Calculated properties

* tetragonal Zr5TaSi4 (zirconium tantalum silicide) (P4/m): DFT-r2SCAN principal EFG component Vzz at the Ta site 5.36 ×10²¹ V/m², EFG asymmetry parameter η at the Ta site 0.00, size of the Ta NMR quadrupolar coupling CQ 411 MHz, highest NQR transition frequency for Ta 88.0 MHz, principal EFG component Vzz at the Si site 1.95 ×10²¹ V/m², EFG asymmetry parameter η at the Si site 0.48